formula; space group; method; result
B2 cobalt aluminide; -; r2SCAN meta-GGA; magnetic moment per formula unit 0.00 μB
ThUSi; P21/m, #11; r2SCAN meta-GGA; magnetic moment per formula unit 2.06 μB
Zr9S2; I41/amd, #141; r2SCAN meta-GGA; total magnetic moment per formula unit 0.00 μB
V2CrRe; Fm-3m, #225; r2SCAN meta-GGA; magnetic moment 0.54 μB/formula unit
CsK6NaGe4Si4; P21/c, #14; r2SCAN meta-GGA; net magnetisation per formula unit 0.00 μ_B
Li2HgSn; Fm-3m, #225; r2SCAN+rVV10; magnetic moment 0.00 μB per formula unit
KSiBO4; P31c, #159; r2SCAN meta-GGA; magnetic moment per formula unit 0.00 μB
α-sodium ferrite; R-3m, #166; DFT (PBE); magnetic moment 0.00 μB/formula unit
V4Mo2N7; P63mc, #186; r2SCAN meta-GGA; net magnetisation 0.00 μB per formula unit
Hf3MnRuAlO; F-43m, #216; r2SCAN meta-GGA; net magnetisation 0.00 μB per formula unit
BaCr(BO3)2; P-1, #2; r2SCAN+U; net magnetic moment 2.0 μB per formula unit
Mn4InGaC2; P-6m2, #187; r2SCAN meta-GGA; magnetic moment per formula unit 0.00 μB